| Formula | Symmetry | Theory | Remark | Energy of mixing from Ba4Au3 and Ba4Cu3 in the C2/m structure [meV/atom] |
|---|---|---|---|---|
| Ba4Cu2Au | C2/m | PET-OMat-S (machine-learned potential) | doubtful: the cell and its end members may not have kept one structure | 22.22 |